- AgCs3Te2O8 in P-3m1, no. 164: r2SCAN EFG Vzz (Ag) -0.71 ×10²¹ V/m², asymmetry parameter η of the Ag EFG tensor 0.00, EFG Vzz (Te) -4.93 ×10²¹ V/m², asymmetry parameter η of the Te EFG tensor 0.00
- 2H-molybdenum(IV) selenide: PBEsol, with the gap widened to HSE06's ε∞ (scissor-corrected to the HSE06 gap) 11.7, static dielectric constant ε0 with a scissor correction to the HSE06 gap 12.0
- hexagonal lanthanum sesquioxide: HSE06 formation energy -3.52 eV per atom [experimental value: formation enthalpy -1794.1 kJ/mol (298 K)]
- CoNi2Te2 in Ibam, no. 72: r2SCAN NN Co–Te separation 2.46 Å, NN Ni–Te separation 2.48 Å
- ScAsS in P4/nmm, (111) surface: r²SCAN+rVV10 surface energy σ 0.82 J m-2
- monoclinic hafnium(IV) oxide, substitutional Sr impurity at the Hf site neighboring a substitutional Sr impurity at the Hf site (Sr_Hf–Sr_Hf): HSE06 (remark: the host may rearrange around Sr_Hf–Sr_Hf(+1); a lower state of Sr_Hf–Sr_Hf(+1) may be missing; the host may rearrange around Sr_Hf(+2)) E_bind for Fermi level at the host's own trapped hole's level (energy released on pairing) 0.41 eV
- antifluorite dimagnesium germanide in Fm-3m, no. 225: HSE06 theoretical minimum direct band gap 1.72 eV, crystal density 3.10 g/cc, E_compound − E_competing phases -74 meV atom⁻¹ [experimental value: smallest direct gap 1.6 eV (fluorite, Γ15 to Γ1 transition, from optical spectra), density 3.08 g/cm³ (antifluorite)]
- YMnTeO6 in C2/c: r²SCAN+U average QTAIM charge of Y 2.36 e, average QTAIM charge of Mn 1.86 e, average QTAIM charge of Te 3.45 e, average QTAIM charge of O -1.28 e
- Fe2RbSe3 in Cmcm, no. 63: r²SCAN+rVV10 valence-band separation Ev1 − Ev2 within the VBM spin channel 0.00 eV
- Ba3NdRu2O9 in P63/m: r2SCAN average phonon frequency of the Ba atoms 87 1/cm, average phonon frequency of the Nd atoms 157 1/cm, average phonon frequency of the Ru atoms 266 1/cm, average phonon frequency of the O atoms 373 1/cm
- (130)-oriented AlTa3C surface in Cmcm, no. 63, terminated by Al over 3 Ta: r2SCAN direction-averaged surface stress (tensile positive) 2.9 N/m
- Cu3Rb3P2 in R-3m, no. 166: r²SCAN+rVV10 electron effective mass m* 0.45 m_0
- BaEu2P2O8 in R-3m, no. 166: r²SCAN shifted to the HSE06 gap refractive index n (λ → ∞) 1.79, optical permittivity ε_opt 3.20, refractive index n (λ = 589 nm) 1.82, static electronic birefringence 0.017, 589 nm birefringence 0.024, Abbe number (νd) 33
- Si (100) contacted by Nb5Si3, with Ge segregation: r²SCAN with HSE06 band edges (remark: this method failed its lab check) φBn 0.40 eV, φBp 0.72 eV
- cubic tripotassium antimonide in Fm-3m, no. 225, substitutional Sr impurity at the K site (Sr_K), site 8c at 0.25 0.25 0.25, in the growth that favours it most: r²SCAN+rVV10 with HSE06 band edges defect formation energy E^f for a mid-gap Fermi level -0.23 eV
- MnNi5Se8 in F-43m, no. 216: r2SCAN net spin moment 0.16 Bohr magnetons per atom